Simulation summary

compound & space group & theory & result \\
\hline
BaSr$_{2}$MgO & P4/mmm & PBEsol & cell volume (Z = 1) 151.5 Å³ \\
WC-type MoC & - & r2SCAN & unit-cell volume 20.70 Å³; number of formula units Z 1 \\